## hexagonal Mo₄AgGeC₂ [#187]
HSE06 results
conventional cell volume (Z = 1): 107.9 Å³

## cubic MgZnIn₄O₈ [#216]
r2SCAN results
conventional cell volume: 716.4 Å³
number of formula units Z: 4